compound & space group & functional & result \\
\hline
InSb & R-3m, No. 166 & PBEsol+D3(BJ) & conventional cell volume (hexagonal axes) 157.2 Å³; number of formula units Z 3 \\
ScPt & Pnma, No. 62 & DFT (r2SCAN) & conventional cell volume (8 atoms) 148.1 Å³; volume per atom 18.51 Å³ \\
LiMo3B8 & C2/m, No. 12 & DFT (r2SCAN) & conventional cell volume (Z = 2) 204.0 Å³; volume per atom 8.500 Å³ \\
RbCrSnSe4 & Pm, No. 6 & r2SCAN+rVV10 & conventional cell volume (Z = 1) 202.2 Å³; volume per atom 28.89 Å³ \\
NaCl-type MgSe & - & PET-OMAD-S (machine-learned potential) & conventional cell volume 161.6 Å³; number of atoms in the cell 8 \\
Zn3GeO5 & Pmn21, No. 31 & DFT (r2SCAN) & conventional cell volume (Z = 8) 918.0 Å³; volume per atom 12.75 Å³ \\
TiCo2Al & P4/mmm, No. 123 & DFT (PBE) & conventional cell volume 50.11 Å³; number of formula units Z 1 \\